First-principles data

At the r²SCAN level, DyFe5P3 [#62] shows a maximum atomic-sphere spin moment excluding 4f moments of 2.91 μB, an avg. spin splitting (VBM − 1 eV to VBM) of 0.023 eV, a mean spin-splitting energy over the first 1 eV of the unoccupied bands of 0.015 eV, a largest transport spin polarization of 6 % and an energy by which the best altermagnetic configuration is favored over the best non-altermagnetic one of 26 meV per magnetic atom.